First-principles data

Calculations on K3LiZr2Te6 (C2/m) with r2SCAN+rVV10 yield a normalized first moment of the occupied Te 5p projected density of states about the VBM of -2.03 eV.

Calculations on Pd2S3Tl (P-3m1) with r2SCAN meta-GGA yield a normalized first moment of the occupied S 3p projected density of states about the VBM of -3.14 eV.

With r2SCAN+rVV10, we obtain for ordered LaI1.5Cl1.5 (P-6) a normalized first moment of the occupied Cl 3p projected density of states about the VBM of -2.51 eV.

Calculations on BeCeRbSe3 (P2_1/m) with r2SCAN+rVV10 yield a normalized first moment of the occupied Se 4p projected density of states about the VBM of -3.03 eV.

With r2SCAN+rVV10, we obtain for Y2In3NpTe6 (C2/m) a normalized first moment of the occupied Np 5f projected density of states about the VBM of -1.48 eV, an occupation n_5s per Te atom of 1.7, a normalized first moment of the occupied Te 5s projected density of states about the VBM of -11.76 eV, an occupation n_5p per Te atom of 4.5 and a normalized first moment of the occupied Te 5p projected density of states about the VBM of -3.33 eV.

Calculations on Cl8Co2LiTl3 (P-3m1) with r2SCAN+U+rVV10 yield a normalized first moment of the occupied Cl 3p projected density of states about the VBM of -1.79 eV.

With r2SCAN+rVV10, we obtain for Cl5Cs2CuPb (Cmc2_1) a normalized first moment of the occupied Cu 3d projected density of states about the VBM of -0.96 eV, an occupation n_3p per Cl atom of 5.6 and a normalized first moment of the occupied Cl 3p projected density of states about the VBM of -3.53 eV.

With r2SCAN meta-GGA, we obtain for TlCr3V2S8 (Cm) a normalized first moment of the occupied V 3d projected density of states about the VBM of -2.18 eV, an occupation n_3p per S atom of 4.7 and a normalized first moment of the occupied S 3p projected density of states about the VBM of -3.48 eV.

Calculations on Cd2GeAs4 (Pnma) with r2SCAN meta-GGA yield a normalized first moment of the occupied As 4s projected density of states about the VBM of -11.00 eV, an occupation n_4p per As atom of 3.8 and a normalized first moment of the occupied As 4p projected density of states about the VBM of -3.18 eV.

Calculations on Cl6CrCsIn2 (Pmn2_1) with r2SCAN+U+rVV10 yield a normalized first moment of the occupied Cr 3d projected density of states about the VBM of -3.47 eV, an occupation n_3p per Cl atom of 5.5 and a normalized first moment of the occupied Cl 3p projected density of states about the VBM of -3.36 eV.

With r2SCAN meta-GGA, we obtain for Fe2S3Tl (P2_1/m) a normalized first moment of the occupied S 3p projected density of states about the VBM of -3.07 eV.

With r2SCAN+rVV10, we obtain for ordered GeBr1.5Cl0.5 (C2/m) a normalized first moment of the occupied Cl 3p projected density of states about the VBM of -3.01 eV.